| Crystal | Symmetry | System | Method | Result |
|---|---|---|---|---|
| ZrPd3 | I4/mmm | neutral Pd-on-Zr antisite, 32-atom cell | hybrid DFT (HSE06) | N(E) within ~0.4 eV of EF 0.298 states/eV per atom |
| Ba2LaAg5Se6 | C2/m | conduction-band electrons | HSE06+SOC | maximum PF/τ at 300 K 5.3 ×10¹⁰ W/(m K² s); maximum PF/τ at 600 K 11 ×10¹⁰ W/(m K² s); maximum PF/τ at 900 K 18 ×10¹⁰ W/(m K² s) |
| CaAl3Au4 | P4/mmm | - | hybrid DFT (HSE06) | wavenumber of the lowest-lying optical phonon at the Brillouin zone centre (negative if imaginary) -28.01 cm⁻¹ |
| SrYNi2P2 | P63/mmc | - | DFT (r2SCAN) | single-crystal elastic constant C11 206 GPa; single-crystal elastic constant C12 83.9 GPa; single-crystal elastic constant C13 57.7 GPa; single-crystal elastic constant C33 148 GPa; single-crystal elastic constant C44 49.1 GPa |